First-principles data

Zr4Pt4SiGe3 [Pm]
functional: PET-OMAD-S (machine-learned potential)
unit cell volume: 199.1 Å³
number of atoms in the cell: 12
volume per atom: 16.59 Å³